Al4Cu4TeSe3S4 [P1] was studied in HSE12 (remark: doubtful: it includes the strain energy of another functional's geometry), where its mixing enthalpy with respect to P-4 CuAlSeS and P-4 CuAlTeS equals 5.329 meV per atom.